Calculated properties

## Fe₃MnNi₂Pt₆ (space group C2/m)
GGA-PBEsol results
remark: not the ground state
volume of the unit cell (24 atoms): 320.8 Å³

## MoP₂ (space group Cmc2₁)
GGA-PBEsol results
volume of the unit cell (Z = 4): 172.5 Å³

## TcSn2 (space group I4/m)
r2SCAN meta-GGA results
volume of the unit cell (Z = 4): 240.1 Å³

## 2H-SSeW
GFN1-xTB (tight binding) results
volume of the unit cell: 106.6 Å³
number of formula units Z: 2

## Cu₄S₅SeSi₂ (space group P1)
r2SCAN meta-GGA results
volume of the unit cell: 214.8 Å³
number of atoms in the cell: 12
volume per atom: 17.90 Å³

## CuF₆Zn (space group P3̄1c)
r2SCAN meta-GGA results
volume of the unit cell: 178.1 Å³
number of formula units Z: 2

## PtSb32O47 (space group P1)
r2SCANh results
volume of the unit cell (Z = 1): 1384 Å³

## KLiMoO₄ (space group Cm)
MACE-MPA-0 (machine-learned potential) results
volume of the unit cell (28 atoms): 511.7 Å³

## PdTi₃ (space group I4/mmm)
GGA-PBEsol results
volume of the unit cell: 126.0 Å³
number of atoms in the cell: 8
volume per atom: 15.75 Å³

## IrNi₂Pt (space group R3̄m)
r2SCAN meta-GGA results
volume of the unit cell (hexagonal axes): 156.0 Å³
number of atoms in the cell: 12

## Hg₃SSeTe₂Zn (space group Cm)
r2SCAN meta-GGA results
volume of the unit cell: 473.3 Å³
number of atoms in the cell: 16

## SSe₃TaW (space group P3m1)
PBE+D3(BJ) results
volume of the unit cell: 119.7 Å³
number of formula units Z: 1
volume per atom: 19.94 Å³

## Cs2Hg3I8 (space group Cm)
HSE06 hybrid DFT results
remark: it relaxed far from the starting structure
volume of the unit cell: 1347 Å³
number of atoms in the cell: 26
volume per atom: 51.79 Å³

## Cu₃La (space group P6₃/mmc)
r2SCAN+SOC results
volume of the unit cell: 150.3 Å³
number of formula units Z: 2
volume per atom: 18.78 Å³

## BeCd₂MgTe₄ (space group Cm)
r2SCAN meta-GGA results
volume of the unit cell: 503.3 Å³
number of atoms in the cell: 16

## AlHf₅Si₂ (space group I4/mcm)
r2SCAN meta-GGA results
volume of the unit cell (Z = 4): 603.8 Å³